Calculated properties

At the r²SCAN level, thorium nitride chloride (ThNCl) in P4/nmm shows a Froehlich coupling parameter of the electron polaron of 2.06, a polaronic binding energy of a conduction electron of 101 meV, a m*_pol (electron) of 1.1 m_0, a Fröhlich α (holes) of 3.00, a hole polaron binding energy of 145 meV and a mean polar LO phonon energy of 48 meV.

At the r²SCAN level, N3PTi in Amm2 (at 600 kelvin) shows a phonon frequency at which cumulative κ_lat reaches 50% of the total of 170 1/cm and a phonon frequency at which cumulative κ_lat reaches 90% of the total of 520 1/cm.

At the r²SCAN level, MgO5SiTi in P1 shows an elastic tensor component C11 of 300 GPa, an elastic tensor component C12 of 91.4 GPa, an elastic tensor component C13 of 53.7 GPa, an elastic tensor component C22 of 234 GPa, an elastic tensor component C23 of 71.2 GPa and an elastic tensor component C33 of 198 GPa.

According to r²SCAN, largely disordered Tl3W on amorphous HfSiO4 with 2 O/nm² between them (remark: a learned potential made the glass) has a Φm,vac (separated metal slab) of 3.740 eV and an unrelaxed work of separation of 0.859 J/m2.

At the r²SCAN level, GeIrTe in P21/c (at 600 kelvin) shows a median mean free path of heat-carrying phonons of 46 nm, a median group velocity vg of the heat carriers of 2.5 km/s and a median relaxation time of heat-carrying phonons of 17 ps.

According to r2SCAN+U+rVV10, CsCu2TcI8 in C2/m has a Cu quadrupolar coupling constant CQ (absolute value) of 7.09 MHz, a max. NQR freq. (Cu) of 3.56 MHz, an EFG Vzz (Tc) of -2.72 ×10²¹ V/m², an EFG asymmetry parameter η at the Tc site of 0.86, a Tc quadrupolar coupling constant CQ (absolute value) of 8.48 MHz and a max. NQR freq. (Tc) of 1.33 MHz.

At the r²SCAN level, Ni4IrPt5 in P4/mmm shows an average Bader charge of Ni of 0.43 e, an average Bader charge of Ir of 0.09 e and an average Bader charge of Pt of -0.37 e.

According to HSE06+SOC, ZnS0.1875Te0.8125/InP on InP(110) (remark: this method failed a lab check: barrier for electrons) has a CBO (InP relative to ZnS0.1875Te0.8125) of -0.793 eV.

At the r²SCAN level, Al3Ir2Ti in Pmc21 shows a real part of the dielectric constant at a wavelength of 633 nm of 7.1 and an imaginary part of the relative permittivity at 633 nm of 19.

According to r²SCAN, CaPtSn2 in Cmcm has a K0 of 72 GPa.

At the HSE06 level, AsNbPTa in Pmm2 shows a wavenumber of the lowest-lying optical phonon at the Brillouin zone centre (negative if imaginary) of 74.08 1/cm.

At the r²SCAN level, Sr2Ru2Ge2N in C2/m shows an elastic tensor component C44 of 51.2 GPa, an elastic tensor component C55 of 34.1 GPa, an elastic tensor component C66 of 44.9 GPa, an elastic tensor component C15 of -3.0 GPa, an elastic tensor component C25 of 11.3 GPa and an elastic tensor component C35 of -15.9 GPa.

According to r²SCAN, Ca6FNPb2 in Fm-3m has a conduction-band effective mass of 0.14 m_0.

According to r2SCAN+rVV10 with HSE06 band edges, the CuBS2(110)/Na2HgO2(110) heterojunction has a VBO (CuBS2 relative to Na2HgO2) of 1.40 eV and a CBO (CuBS2 relative to Na2HgO2) of 1.34 eV.

According to r2SCAN with HSE06 band edges, Au/InGaP2(110) (remark: this method failed a lab check: a barrier's change between two contacts on one III–V crystal; this method failed a lab check: a barrier's change between two nitrides or other such compounds on Si or Ge) has a Schottky barrier Φn of 1.08 eV and a Schottky barrier Φp of 0.65 eV.

According to WC, Ca2SnTe3 in P-3m1 has a conduction-band effective mass of 0.20 m_0.